First-principles data

r2SCAN predicts that B2 RuAl has a magnetic moment of 0.00 μB per formula unit. PBE gives orthorhombic MnFeP (Pnma, orthorhombic) a magnetic moment of 2.41 μB per formula unit. r2SCAN predicts that MoFe3Au3ZnSn (P4mm, tetragonal) (remark: the magnetic order is undecided) has a magnetic moment of 6.80 μB per formula unit. PBE+U gives NiZnVO4 (Cmcm, orthorhombic) a magnetic moment of 0.00 μB per formula unit. r2SCAN gives NaFeO3 (Pm-3m, cubic) a magnetic moment of 4.16 μB per formula unit. PBEsol gives Sr3Ni4In4 (I-43m) a magnetic moment of 0.00 μB per formula unit. r2SCAN gives BiSc3Te2 (Immm, orthorhombic) a magnetic moment of 0.00 μB per formula unit. r2SCAN+U predicts that KCuO2 (C2/m, monoclinic) has a magnetic moment of 0.00 μB per formula unit. r2SCAN+U gives CoO2 (C2/m, monoclinic) a magnetic moment of 0.00 μB per formula unit. r2SCAN+rVV10 predicts that AcVO4 (I4_1/amd, tetragonal) has a magnetic moment of 0.00 μB per formula unit. r2SCAN predicts that La2Cu2Ge3 (Cmcm, orthorhombic) has a magnetic moment of 0.00 μB per formula unit. r2SCAN gives SrPd2O4 (I4_1/a, tetragonal) a magnetic moment of 2.00 μB per formula unit. PBEsol predicts that Fe4Co5Pt (Cmmm) (remark: another spin order may be lower) has a magnetic moment of 19.40 μB per formula unit. r2SCAN gives Os2VAl (Fm-3m, cubic) a magnetic moment of 0.00 μB per formula unit. r2SCAN gives Ta3Be2Si (Fd-3m, cubic) a magnetic moment of 0.00 μB per formula unit. PBE gives BaCaVO4 (I4mm, tetragonal) (remark: another spin order may be lower) a magnetic moment of 0.85 μB per formula unit. r2SCAN+U predicts that Fe2(TeO3)3 (Pnma, orthorhombic) has a magnetic moment of 0.00 μB per formula unit. r2SCAN+rVV10 gives Ti3Mo2Co (P4/mmm, tetragonal) a magnetic moment of 0.26 μB per formula unit. r2SCAN+rVV10 predicts that Cs2RbMnCl6 (P2_1/c, monoclinic) (remark: the magnetic order is undecided) has a magnetic moment of 4.0 μB per formula unit. PBE predicts that La3Pt3Bi4 (I-43d, cubic) has a magnetic moment of 0.00 μB per formula unit. r2SCAN gives Fe4CoRh (P3m1, trigonal) a magnetic moment of 14.17 μB per formula unit. PBEsol gives CrAl3 (I4/mmm, tetragonal) (remark: not the ground state) a magnetic moment of 0.99 μB per formula unit. r2SCAN predicts that Fe2Co5 (R-3m, rhombohedral) has a magnetic moment of 15.13 μB per formula unit. HSE06 predicts that Mn2SiO6 (Pbcn) has a magnetic moment of 0.00 μB per formula unit. r2SCAN+rVV10 predicts that Cs2PoF6 (Fm-3m, cubic) has a magnetic moment of 0.00 μB per formula unit. r2SCAN+U predicts that Y2Cr3O12 (C222, orthorhombic) has a magnetic moment of 0.00 μB per formula unit. r2SCAN+rVV10 predicts that Nb3MoSe8 (Pm) has a magnetic moment of 0.00 μB per formula unit. r2SCAN gives TaNb2C2 (Immm, orthorhombic) a magnetic moment of 0.00 μB per formula unit. r2SCAN predicts that Mn8CN (Fm-3m, cubic) (remark: another spin order may be lower) has a magnetic moment of 28.12 μB per formula unit. r2SCAN gives FeAlN2 (I-42d, tetragonal) a magnetic moment of 0.00 μB per formula unit. r2SCAN+U+rVV10 gives NiSe2O7 (C2/c) a magnetic moment of 0.00 μB per formula unit. PBE gives La2Co17 (R-3m) a magnetic moment of 25.49 μB per formula unit.